Computed values

NaBr·2H2O [P21/c], holes by r2SCAN + spin-orbit coupling (remark: The holes are so heavy that they may hop rather than move in bands, which the calculation assumes) -> peak τ-scaled power factor σS²/τ at room temperature 3.0 ×10¹⁰ W/(m K² s), peak τ-scaled power factor σS²/τ at 600 K 2.9 ×10¹⁰ W/(m K² s), peak τ-scaled power factor σS²/τ at 900 K 3.0 ×10¹⁰ W/(m K² s)
SrLaGa4 intermetallic [Immm, no. 71] by DFT-r2SCAN -> EFG tensor eigenvalue Vzz for Sr -2.26 ×10²¹ V/m², asymmetry parameter η of the Sr EFG tensor 0.12, magnitude of the Sr quadrupole coupling constant 16.7 MHz, highest Sr NQR frequency 2.78 MHz, EFG tensor eigenvalue Vzz for La -3.78 ×10²¹ V/m², asymmetry parameter η of the La EFG tensor 0.08
MnCoNiLi3O6 [C2, no. 5] by PBE0 (remark: the highest polar mode's) -> νTO(Γ) 634 cm^-1
Ti2PtNiGe2 (titanium platinum nickel germanide) [R3m, no. 160], uniaxial strain ∥ [0001]: -1% by DFT-PBEsol (remark: without LO-TO splitting) -> highest optical phonon frequency at Γ 299 cm^-1
VAu [P4/nmm], on the lattice of TiAu by DFT-HSE06 -> total magnetic moment per atom 0.86 μ_B/atom
CdMoF6 (cadmium molybdenum fluoride) [R-3, no. 148] by LDA+SOC -> total magnetic moment per atom 0.25 μ_B/atom
TiIrPdGa [I-4m2] by DFT-r2SCAN -> EFG tensor eigenvalue Vzz for Ti -1.14 ×10²¹ V/m², asymmetry parameter η of the Ti EFG tensor 0.00, magnitude of the Ti quadrupole coupling constant 6.78 MHz, highest Ti NQR frequency 1.45 MHz, asymmetry parameter η of the Pd EFG tensor 0.00
chalcopyrite InAgS2, Ag vacancy defect by DFT-HSE06 -> (-/0) level relative to the valence band maximum 0.08 eV, (-/0) level's depth below the conduction band minimum 1.45 eV